First-principles data

Crystal, Symmetry, Theory, Result
SnHfSiGeO7, "P1, triclinic", r²SCAN, unit cell volume (Z = 1) 144.2 Å³
V5Sn, "Cmmm, orthorhombic", PET-MAD-S 1.6 (machine-learned potential), unit cell volume (12 atoms) 174.3 Å³
L21 TaCo2Al, -, HSE06, unit-cell volume 209.5 Å³; number of atoms in the cell 16
potassium pentafluoroaluminate (K2AlF5), "P4/mmm, tetragonal", PET-MAD-S 1.6+D3(BJ) (machine-learned potential), volume of the unit cell 125.8 Å³; number of atoms in the cell 8
Ca2AgSn, Fm-3m, HSE06, volume of the conventional unit cell 431.9 Å³; number of atoms in the cell 16
NiAs-type platinum monobismuthide, "P6_3/mmc, hexagonal", r²SCAN+rVV10, unit cell volume (4 atoms) 90.72 Å³; volume per atom 22.68 Å³
thallium calcium bromide (TlCaBr3), "Cmcm, orthorhombic", HSEsol, unit cell volume (20 atoms) 633.8 Å³
BaCaW2O8, I-4, r²SCAN, volume of the unit cell (24 atoms) 358.8 Å³; volume per atom 14.95 Å³
Mg4Ti3TaN8, "R-3m, rhombohedral", r²SCAN, unit-cell volume (hexagonal axes) 477.1 Å³; number of formula units Z 3; volume per atom 9.940 Å³
W2Ru4IrPt, Amm2, SCAN+rVV10, conventional cell volume (Z = 2) 222.4 Å³
Ti3V3Sb2, "R32, rhombohedral", PBE, "cell volume V (hexagonal axes, 24 atoms) 392.4 Å³"
2H-CuYO2, P63/mmc, PET-OMat-S (machine-learned potential), unit cell volume 124.5 Å³; number of formula units Z 2